ZnBi2S4 in Fd-3m, no. 227 / r2SCAN+rVV10 / ηQ(S): 0.00 / magnitude of e²qQ/h at the S site: 9.82 MHz / highest nuclear quadrupole resonance frequency of sulfur: 4.91 MHz
SnTaF6 in Fm-3m / r2SCAN+rVV10 / formation energy per atom: -2.8 eV per atom
NaMg(SO4)F·2H2O in P21/m, no. 11 / r2SCAN / dimensionless Fröhlich coupling strength for electrons: 3.24 / conduction-band polaron binding energy: 208 meV / polaronic electron mass: 1.0 m₀ / hole–LO-phonon Fröhlich coupling αh: 12.2 / average longitudinal optical (LO) phonon energy: 62 meV
AuK3Se2 in R-3c, no. 167 / r2SCAN / mean electronic dielectric constant ε∞: 3.548 / isotropically averaged refractive index n(λ → ∞): 1.884 / optical birefringence (extraordinary minus ordinary): 0.378